Computed values

HSE06 gives the (001) surface of C12H36AgBiI12N4 (P-1) (ending in I over I and H, from the bulk band edges) a surface ionisation energy of 6.16 eV. r2SCAN+U gives a (010)-oriented surface of cobalt metagermanate (C2/c, #15) (terminated by 2 O, with Co beneath, from the bulk band edges) a surface ionisation energy of 6.34 eV. r2SCAN gives a (010)-oriented surface of Na2AlSn(PO4)3 (Cc, #9) a surface ionisation energy of 5.29 eV. r2SCAN+U gives a (001)-oriented surface of La2MnVO6 (P2_1/c, #14) (La2O2-terminated, with 2 O beneath, from the bulk band edges) a surface ionisation energy of 2.36 eV. r2SCAN+U+rVV10 gives a (0001)-oriented surface of CdI2-type titanium dichloride (Cl-terminated, with Ti beneath, from the bulk band edges) a surface ionisation energy of 5.27 eV. HSE06 gives a (101)-oriented surface of BaAgSeF (P4/nmm, #129) (Ba-terminated, with AgF beneath, from the bulk band edges) a surface ionisation energy of 3.39 eV. SCAN predicts that the (010) surface of Bi4S5Se (C2/m) (6.1 Å film) has a surface ionisation energy of 5.50 eV. HISS+SOC predicts that a (11-20)-oriented surface of LaAlWO6 (P312, #149) (10.1 Å film) has a surface ionisation energy of 8.66 eV. r2SCAN gives a (311)-oriented surface of half-Heusler ScPtSb (F-43m, #216) (terminated by half a plane of Sc, with Sb beneath, from the bulk band edges) a surface ionisation energy of 3.55 eV. HSE06 predicts that the (001) surface of Na2Cu2Si4O11 (P-1) (ending in O over Cu, from the bulk band edges) has a surface ionisation energy of 7.51 eV. r2SCAN gives a (110)-oriented surface of Ca2La2O5 (Cmce, #64) a surface ionisation energy of 4.56 eV. PBEsol predicts that a (110)-oriented surface of Ge2Si (Cmc2_1, #36) (11.8 Å film, hydrogen-capped) has a surface ionisation energy of 4.42 eV. HSE06 predicts that a (01-12)-oriented surface of Mn2AlCr3Se8 (R-3m, #166) (terminated by half a plane of Mn, with 2 Se and 2 Cr beneath, from the bulk band edges) has a surface ionisation energy of 6.04 eV. HSE06 gives a (100)-oriented surface of Sr2NbMoO6 (C2/m, #12) (Sr2O2-terminated, with 2 O beneath, from the bulk band edges) a surface ionisation energy of 2.27 eV. HSE06 predicts that a (10-11)-oriented surface of SrZnNiF6 (P-31c, #163) (terminated by F (out of SrF2), with Zn, F, F, F and Ni beneath, from the bulk band edges) has a surface ionisation energy of 8.40 eV. r2SCAN predicts that a (111)-oriented surface of Cu2MgSiSeS3 (Cm, #8) (S-terminated, with Si, S and Cu beneath, from the bulk band edges) has a surface ionisation energy of 5.43 eV.